Q: What does r2SCAN meta-GGA give for V$_{12}$Al$_{3}$C$_{8}$ (#193)?
A: The unit cell volume is 495.9 Å³ and the number of atoms in the cell is 46.

Q: What does r2SCANh give for Pb$_{5}$Hf$_{4}$ZrO$_{15}$ (#161)?
A: The unit cell volume (hexagonal axes) is 2146 Å³ and the number of formula units Z is 6.

Task: estimate the DFT-LDA result for TiSi (#221).
Answer: unit cell volume (Z = 1) 28.79 Å³

Task: estimate the r2SCAN meta-GGA result for YbMgPd (#62).
Answer: unit cell volume (Z = 4) 258.1 Å³